First-principles data

[r²SCAN] amorphous Cu62Y38 (remark: a learned potential made the glass): Kubo-Greenwood resistivity at 300 K = 143 μΩ cm